Computed values

| formula | symmetry | method | result |
|---|---|---|---|
| NbSi2C3 | P3m1 | LDA | volume of the unit cell (Z = 2) 136.0 Å³ |
| K3RbCl4F4 | Amm2 | r2SCAN | volume of the unit cell 543.2 Å³; number of formula units Z 2 |
| SrEu3Mg4 | P4/mmm | PBEsol+U | volume of the unit cell 266.8 Å³; number of formula units Z 1 |
| ordered RbAgSe0.5Te0.5 | P-6m2 | SCAN+rVV10 | volume of the unit cell 187.1 Å³; number of atoms in the cell 6 |
| ZrSn3S7Se | R3m | PBEsol | volume of the unit cell (hexagonal axes) 847.7 Å³; number of atoms in the cell 36 |
| ordered In0.8Al0.2P0.8Sb0.2 | Imm2 | PBEsol | volume of the unit cell (20 atoms) 518.0 Å³ |
| V2CSi | R-3m | PET-MAD-S 1.6 (machine-learned potential) | volume of the unit cell (hexagonal axes) 136.4 Å³; number of formula units Z 3 |
| LiRuGa2 | Fm-3m | rev-vdW-DF2 | volume of the unit cell 220.0 Å³; number of atoms in the cell 16 |
| Sc2TaFe | Imm2 | HSE06 | volume of the unit cell 144.8 Å³; number of atoms in the cell 8 |
| IrRh | P4/mmm | r2SCAN | volume of the unit cell 27.89 Å³; number of formula units Z 1 |
| ruthenium diselenide | P-3m1 | r2SCAN+D3(BJ) | volume of the unit cell 57.77 Å³; number of atoms in the cell 3 |
| K2Ca2IBr5 | Amm2 | mBEEF | volume of the unit cell (20 atoms) 702.9 Å³ |